formula & space group & method & remark & result \\
\hline
Hg$_{4}$PbSe$_{2}$Te$_{3}$ & C2/m, no. 12 & PBEsol & - & unit cell volume 529.6 Å³; number of atoms in the cell 20 \\
intermetallic Cu$_{5}$Ag$_{4}$ & I4/m, no. 87 & PBEsol & - & unit cell volume 250.8 Å³; number of formula units Z 2 \\
TlGaSeTe & R3m & PBE+D3(BJ) & - & volume of the conventional unit cell (hexagonal axes) 359.6 Å³; number of formula units Z 3 \\
YMn₂Sn₂ & I4/mmm, #139 & MACE-MPA-0 (machine-learned potential) & not the ground state & unit cell volume (10 atoms) 214.1 Å³ \\
CFNa$_{3}$O$_{3}$ & R32, no. 155 & r2SCAN & - & cell volume V (hexagonal axes, Z = 3) 281.5 Å³ \\
RuO3 & R-3c & r2SCAN & - & unit cell volume (hexagonal axes) 262.8 Å³; number of formula units Z 6; volume per atom 10.95 Å³ \\
magnesium zinc tin oxide (MgZnSn$_{2}$O$_{6}$) & R3, no. 146 & rigid-ion Morse (force field) & - & volume of the unit cell (hexagonal axes) 340.1 Å³; number of formula units Z 3; volume per atom 11.34 Å³ \\
RbKAl2H8 & Cmmm & PBEsol & - & unit-cell volume (24 atoms) 284.2 Å³ \\
bismuth monotelluride & F-43m, no. 216 & r2SCAN & - & cell volume 371.0 Å³; number of atoms in the cell 8; volume per atom 46.38 Å³ \\
CGe$_{3}$ & P2$_{1}$/m, no. 11 & PBE & - & unit cell volume 144.3 Å³; number of formula units Z 2 \\
ScIn3C3 & P-6m2 & PET-OMat-S (machine-learned potential) & - & unit cell volume 128.1 Å³; number of atoms in the cell 7; volume per atom 18.30 Å³ \\
Hf2MoRu3Si3 & Amm2 & PET-OMAD-S (machine-learned potential) & - & unit cell volume 265.6 Å³; number of formula units Z 2 \\